Calculated properties

Compound  Symmetry  Method  V/N [Å3/atom]
Cs3NbO8 (cesium niobium oxide)  I-42m, tetragonal  MACE-MPA-0 (machine-learned potential)  20.0